Computed values

According to r²SCAN, MgSr₂ (#123) has an energy above the convex hull of 28 meV/atom, an atomization energy per atom of 1.79 eV/atom, a DOS at the Fermi level of 1.00 per eV per atom, a γ_band of 7.08 mJ/(mol K²) and a calculated density of 2.54 g/cc.
At the r2SCAN+rVV10 level, HgSb₂ (#141) shows an energy above the convex hull of 129 meV/atom, an atomization energy per atom of 1.98 eV/atom, a DOS at the Fermi level of 0.35 per eV per atom, a γ_band of 2.49 mJ/(mol K²), a calculated density of 9.20 g/cc and a ΔHf (incl. SOC) of 0.120 eV/atom.
According to r²SCAN, C₃Hf₂Nb (#164) has an energy above the convex hull of 0.0 meV/atom, an atomization energy per atom of 7.95 eV/atom, a DOS at the Fermi level of 0.25 per eV per atom, a γ_band of 3.48 mJ/(mol K²), a calculated density of 11.17 g/cc and a ΔHf (incl. SOC) of -0.953 eV/atom.
According to r²SCAN, Cu₂Dy₂In (#127) has an energy above the convex hull of 0.0 meV/atom, a DOS at the Fermi level of 0.74 per eV per atom, a γ_band of 8.75 mJ/(mol K²) and a calculated density of 9.08 g/cc.
At the r²SCAN level, Pt₂Y₅ (#15) shows an energy above the convex hull of 3 meV/atom, an atomization energy per atom of 5.42 eV/atom, a DOS at the Fermi level of 1.08 per eV per atom, a γ_band of 17.85 mJ/(mol K²), a calculated density of 7.25 g/cc and a ΔHf (incl. SOC) of -0.853 eV/atom.
At the r²SCAN level, Hf2S (P-3m1) shows an energy above the convex hull of 30 meV/atom, an atomization energy per atom of 6.37 eV/atom, a DOS at the Fermi level of 0.24 per eV per atom, a γ_band of 1.71 mJ/(mol K²), a calculated density of 11.15 g/cc and a ΔHf (incl. SOC) of -1.140 eV/atom. In experiments on Hf2S (P63/mmc), the density is 11 g/cm³ (x-ray).
According to r²SCAN, B₄Cr₃Mo₂ (#14) has an energy above the convex hull of 11 meV/atom, an atomization energy per atom of 5.58 eV/atom, a DOS at the Fermi level of 0.58 per eV per atom, a γ_band of 12.24 mJ/(mol K²) and a calculated density of 7.58 g/cc.
According to r²SCAN, Mo₃Nb₄Ru (#47) has an energy above the convex hull of 3 meV/atom, an atomization energy per atom of 6.33 eV/atom, a DOS at the Fermi level of 0.54 per eV per atom, a γ_band of 10.08 mJ/(mol K²) and a calculated density of 9.59 g/cc.
According to r²SCAN, Mn2Pd5Si (Pbam) has an energy above the convex hull of 12 meV/atom, an atomization energy per atom of 4.52 eV/atom, a DOS at the Fermi level of 0.22 per eV per atom, a γ_band of 4.16 mJ/(mol K²) and a calculated density of 9.60 g/cc.
At the r²SCAN level, Al₆LaNi (#123) shows an energy above the convex hull of 0.0 meV/atom, an atomization energy per atom of 4.23 eV/atom, a DOS at the Fermi level of 0.22 per eV per atom, a γ_band of 4.16 mJ/(mol K²) and a calculated density of 4.02 g/cc.
According to r²SCAN, CuGaMnPt (#216) has an energy above the convex hull of 86 meV/atom, an atomization energy per atom of 4.32 eV/atom, a DOS at the Fermi level of 0.32 per eV per atom, a γ_band of 3.00 mJ/(mol K²), a calculated density of 11.54 g/cc and a ΔHf (incl. SOC) of -0.396 eV/atom.
At the r²SCAN level, Al₃BaNi₂ (#63) shows an energy above the convex hull of 42 meV/atom, an atomization energy per atom of 4.18 eV/atom, a DOS at the Fermi level of 0.45 per eV per atom, a γ_band of 6.30 mJ/(mol K²) and a calculated density of 5.16 g/cc.